{"compound": "In(NO3)3", "space_group": "Cc", "system": "n-type conduction", "method": "r2SCAN + SOC", "remark": "The electrons are so heavy that they may hop rather than move in bands, which the calculation assumes", "(S²σ/τ)_max at T = 300 K [×10¹⁰ W/(m K² s)]": 4.4, "(S²σ/τ)_max at T = 600 K [×10¹⁰ W/(m K² s)]": 3.8, "(S²σ/τ)_max at T = 900 K [×10¹⁰ W/(m K² s)]": 3.7}
{"compound": "Na3As", "space_group": "P63/mmc", "system": "n-type conduction", "method": "HSE06 + SOC", "(S²σ/τ)_max at T = 300 K [×10¹⁰ W/(m K² s)]": 1.2, "(S²σ/τ)_max at T = 600 K [×10¹⁰ W/(m K² s)]": 3.2, "(S²σ/τ)_max at T = 900 K [×10¹⁰ W/(m K² s)]": 5.9}
{"compound": "K4SiO4", "space_group": "P21/c", "system": "hole transport", "method": "r2SCAN + SOC", "remark": "The holes are so heavy that they may hop rather than move in bands, which the calculation assumes", "(S²σ/τ)_max at T = 300 K [×10¹⁰ W/(m K² s)]": 3.9, "(S²σ/τ)_max at T = 600 K [×10¹⁰ W/(m K² s)]": 3.2, "(S²σ/τ)_max at T = 900 K [×10¹⁰ W/(m K² s)]": 2.6}
{"compound": "BaAgAs", "space_group": "P63/mmc", "system": "hole transport", "method": "r2SCAN + SOC", "remark": "The undoped crystal's own electrons and holes change the coefficient by 10 μV/K or more up to 10¹⁸ per cm³ at 600 K and up to 10¹⁹ at 900 K, and the second set's often at heavier doping and lower temperature too. Those values hang on the gap, and on giving electrons and holes the same relaxation time. r2SCAN usually makes a gap too narrow. HSE06 gives these bands a gap of 0.65 eV", "(S²σ/τ)_max at T = 300 K [×10¹⁰ W/(m K² s)]": 4.4, "(S²σ/τ)_max at T = 600 K [×10¹⁰ W/(m K² s)]": 13, "(S²σ/τ)_max at T = 900 K [×10¹⁰ W/(m K² s)]": 23}
{"compound": "Pr2O2Te", "space_group": "I4/mmm", "system": "n-type conduction", "method": "r2SCAN + SOC", "(S²σ/τ)_max at T = 300 K [×10¹⁰ W/(m K² s)]": 16, "(S²σ/τ)_max at T = 600 K [×10¹⁰ W/(m K² s)]": 32, "(S²σ/τ)_max at T = 900 K [×10¹⁰ W/(m K² s)]": 46}
{"compound": "BaAg2SnS4", "space_group": "I222", "system": "hole transport", "method": "r2SCAN + SOC", "remark": "The undoped crystal's own electrons and holes change the coefficient by 10 μV/K or more up to 10¹⁸ per cm³ at 900 K, and the second set's often at heavier doping and lower temperature too. Those values hang on the gap, and on giving electrons and holes the same relaxation time. r2SCAN usually makes a gap too narrow. HSE06 gives these bands a gap of 1.38 eV", "(S²σ/τ)_max at T = 300 K [×10¹⁰ W/(m K² s)]": 3.0, "(S²σ/τ)_max at T = 600 K [×10¹⁰ W/(m K² s)]": 8.2, "(S²σ/τ)_max at T = 900 K [×10¹⁰ W/(m K² s)]": 15}
{"compound": "OsSbSe", "space_group": "P21/c", "system": "hole transport", "method": "HSE06 + SOC", "(S²σ/τ)_max at T = 300 K [×10¹⁰ W/(m K² s)]": 21, "(S²σ/τ)_max at T = 600 K [×10¹⁰ W/(m K² s)]": 36, "(S²σ/τ)_max at T = 900 K [×10¹⁰ W/(m K² s)]": 42}
{"compound": "AlPS4", "space_group": "P-42c", "system": "hole transport", "method": "HSE06 + SOC", "(S²σ/τ)_max at T = 300 K [×10¹⁰ W/(m K² s)]": 7.1, "(S²σ/τ)_max at T = 600 K [×10¹⁰ W/(m K² s)]": 14, "(S²σ/τ)_max at T = 900 K [×10¹⁰ W/(m K² s)]": 17}
{"compound": "Cs2LiPO4", "space_group": "Cmc21", "system": "n-type conduction", "method": "HSE06 + SOC", "(S²σ/τ)_max at T = 300 K [×10¹⁰ W/(m K² s)]": 2.8, "(S²σ/τ)_max at T = 600 K [×10¹⁰ W/(m K² s)]": 7.5, "(S²σ/τ)_max at T = 900 K [×10¹⁰ W/(m K² s)]": 13}
{"compound": "3R-Lu2CCl2", "system": "hole transport", "method": "HSE06 + SOC", "(S²σ/τ)_max at T = 300 K [×10¹⁰ W/(m K² s)]": 26, "(S²σ/τ)_max at T = 600 K [×10¹⁰ W/(m K² s)]": 68, "(S²σ/τ)_max at T = 900 K [×10¹⁰ W/(m K² s)]": 85}
{"compound": "BeSnSb2", "space_group": "I-42d", "system": "hole transport", "method": "r2SCAN + SOC", "remark": "The undoped crystal's own electrons and holes change the coefficient by 10 μV/K or more up to 10¹⁹ per cm³ at 300 K, up to 10¹⁹ at 600 K and up to 10²⁰ at 900 K, and the second set's often at heavier doping and lower temperature too. Those values hang on the gap, and on giving electrons and holes the same relaxation time. r2SCAN usually makes a gap too narrow. HSE06 gives these bands a gap of 0.37 eV", "maximum power factor divided by relaxation time at 600 K with a Seebeck coefficient magnitude of at least 100 μV/K [×10¹⁰ W/(m K² s)]": 14, "maximum power factor divided by relaxation time at 900 K with a Seebeck coefficient magnitude of at least 100 μV/K [×10¹⁰ W/(m K² s)]": 30}
{"compound": "Sr2VN3", "space_group": "C2/c", "system": "n-type conduction", "method": "HSE06 + SOC", "(S²σ/τ)_max at T = 300 K [×10¹⁰ W/(m K² s)]": 6.4, "(S²σ/τ)_max at T = 600 K [×10¹⁰ W/(m K² s)]": 16, "(S²σ/τ)_max at T = 900 K [×10¹⁰ W/(m K² s)]": 25}
{"compound": "Hf2TiPd4As4", "space_group": "Pm", "system": "hole transport", "method": "HSE06 + SOC", "(S²σ/τ)_max at T = 300 K [×10¹⁰ W/(m K² s)]": 3.7, "(S²σ/τ)_max at T = 600 K [×10¹⁰ W/(m K² s)]": 7.6, "(S²σ/τ)_max at T = 900 K [×10¹⁰ W/(m K² s)]": 11}
{"compound": "Ca(BF4)2", "space_group": "C2/m", "system": "hole transport", "method": "r2SCAN + SOC", "remark": "The holes are so heavy that they may hop rather than move in bands, which the calculation assumes", "(S²σ/τ)_max at T = 300 K [×10¹⁰ W/(m K² s)]": 7.8, "(S²σ/τ)_max at T = 600 K [×10¹⁰ W/(m K² s)]": 7.2, "(S²σ/τ)_max at T = 900 K [×10¹⁰ W/(m K² s)]": 6.2}
{"compound": "Ca3GeO", "space_group": "Pnma", "system": "hole transport", "method": "HSE06 + SOC", "(S²σ/τ)_max at T = 600 K [×10¹⁰ W/(m K² s)]": 21, "(S²σ/τ)_max at T = 900 K [×10¹⁰ W/(m K² s)]": 40}
{"compound": "C7H9N2NaO6", "space_group": "P-1", "system": "n-type conduction", "method": "r2SCAN + SOC", "remark": "The undoped crystal's own electrons and holes change the coefficient by 10 μV/K or more up to 10¹⁹ per cm³ at 900 K, and the second set's often at heavier doping and lower temperature too. Those values hang on the gap, and on giving electrons and holes the same relaxation time. r2SCAN usually makes a gap too narrow. HSE06 gives these bands a gap of 2.17 eV; The electrons are so heavy that they may hop rather than move in bands, which the calculation assumes", "(S²σ/τ)_max at T = 300 K [×10¹⁰ W/(m K² s)]": 1.3, "(S²σ/τ)_max at T = 600 K [×10¹⁰ W/(m K² s)]": 1.7, "(S²σ/τ)_max at T = 900 K [×10¹⁰ W/(m K² s)]": 2.2}